{"compound": "In3AsSe2S", "space_group": "Amm2, No. 38", "method": "HSE06+D3", "unit cell volume (14 atoms) [Å³]": 392.6}
{"compound": "BaMgTeSe", "space_group": "Pm, No. 6", "method": "r²SCAN+D4", "volume of the conventional unit cell [Å³]": 248.4, "number of formula units Z": 2}